Simulation summary

Task: estimate the r2SCAN+rVV10 result for the (110) surface of Co8Pt in Cmcm.
Answer: surface energy 2.45 J m⁻²